First-principles data

| crystal | symmetry | method | enthalpy of formation [eV/atom] |
|---|---|---|---|
| Hf5N4 | I4/m | PBEsol | -1.80 |
| Ta₂WTe₂Se₄ | P3m1 | r2SCAN+rVV10 | -0.64 |
| W₅Sb₄ | I4/m | r2SCAN | 0.38 |
| Ra₂Ca₂Sb₂O | I4/mmm | r2SCAN+rVV10 | -1.82 |